Computed values

Compound  Space group  Theory  Remark  Result
HfTi3  R-3m  r²SCAN  -  largest atomic magnetic moment 1.11 μB; net magnetization 0.00 T; magnitude of the spin polarisation P at the Fermi energy 0.00 %; magnetic energy difference ΔE = E_other − EFM (lowest-energy other order) -20 meV per magnetic atom
KSr5Mn6O18  P63/mcm  r2SCAN+U  -  largest atomic magnetic moment 2.50 μB; net magnetization 0.00 T; magnitude of the spin polarisation P at the Fermi energy 0.00 %; magnetic energy difference ΔE = E_other − EFM (lowest-energy other order) -59 meV per magnetic atom
MnFe2Ga3  Cmmm  r²SCAN  -  largest atomic magnetic moment 3.28 μB; net magnetization 0.00 T; magnitude of the spin polarisation P at the Fermi energy 0.00 %; magnetic energy difference ΔE = E_other − EFM (lowest-energy other order) -103 meV per magnetic atom
SrLaMoTcO6  Pc  r2SCAN+U  -  largest atomic magnetic moment 1.59 μB; net magnetization 0.00 T; magnetic energy difference ΔE = E_other − EFM (lowest-energy other order) -202 meV per magnetic atom
VO2  P42nm  r²SCAN  -  largest atomic magnetic moment 0.85 μB; net magnetization 0.40 T; magnitude of the spin polarisation P at the Fermi energy 100 %; magnetic energy difference ΔE = E_other − EFM (lowest-energy other order) 74 meV per magnetic atom
BaSr3Cu2O6  Pmm2  r²SCAN  -  largest atomic magnetic moment 0.45 μB; net magnetization 0.00 T; magnetic energy difference ΔE = E_other − EFM (lowest-energy other order) -68 meV per magnetic atom
Fe4Ir3Ga  R-3m  r²SCAN  -  largest atomic magnetic moment 3.25 μB; net magnetization 1.55 T; magnitude of the spin polarisation P at the Fermi energy 56 %; magnetic energy difference ΔE = E_other − EFM (lowest-energy other order) 71.5 meV per magnetic atom
NiCoMoS4  P3m1  r2SCAN+rVV10  the magnetic order is undecided  largest atomic magnetic moment 1.07 μB; net magnetization 0.01 T; magnitude of the spin polarisation P at the Fermi energy 10 %
Cu4O3(O2)  C2  r2SCAN+U+rVV10  -  largest atomic magnetic moment 0.64 μB; net magnetization 0.00 T; magnetic energy difference ΔE = E_other − EFM (lowest-energy other order) -45 meV per magnetic atom
FeWN2  P63/mmc  r²SCAN  -  largest atomic magnetic moment 3.41 μB; net magnetization 1.19 T; magnitude of the spin polarisation P at the Fermi energy 100 %; magnetic energy difference ΔE = E_other − EFM (lowest-energy other order) 17.6 meV per magnetic atom
LiLa2S3  Pnma  r²SCAN  the magnetic order is undecided  largest atomic magnetic moment 0.12 μB; net magnetization 0.05 T; magnitude of the spin polarisation P at the Fermi energy 41 %
Y2ZnNiSe5  P1  r2SCAN+rVV10  -  largest atomic magnetic moment 1.31 μB; magnitude of the spin polarisation P at the Fermi energy 36 %; magnetic energy difference ΔE = E_other − EFM (lowest-energy other order) -23 meV per magnetic atom
TiCo4In11  P2/m  r²SCAN  the magnetic order is undecided  largest atomic magnetic moment 0.92 μB; net magnetization 0.00 T; magnitude of the spin polarisation P at the Fermi energy 0.00 %; magnetic energy difference ΔE = E_other − EFM (lowest-energy other order) -2 meV per magnetic atom
Y2Sc3Ni3  Pbcm  r²SCAN  the magnetic order is undecided  largest atomic magnetic moment 0.07 μB; net magnetization 0.05 T; magnitude of the spin polarisation P at the Fermi energy 0.00 %; magnetic energy difference ΔE = E_other − EFM (lowest-energy other order) 1 meV per magnetic atom
Ni2Pd5Cu4Au  P4/mmm  PBEsol  -  largest atomic magnetic moment 0.80 μB; net magnetization 0.00 T; magnitude of the spin polarisation P at the Fermi energy 0.00 %; magnetic energy difference ΔE = E_other − EFM (lowest-energy other order) -6 meV per magnetic atom
Hf6Fe5Cu  Immm  r²SCAN  -  largest atomic magnetic moment 1.21 μB; net magnetization 0.00 T; magnitude of the spin polarisation P at the Fermi energy 0.00 %; magnetic energy difference ΔE = E_other − EFM (lowest-energy other order) -17 meV per magnetic atom